Compound & Method & Result \\
\hline
antiperovskite Co$_3$InN & HSE06 & unit cell volume 55.37 Å³; number of atoms in the cell 5 \\
alpha-Zr & PET-OMAD-S (machine-learned potential) & conventional cell volume (2 atoms) 44.92 Å³; volume per atom 22.46 Å³ \\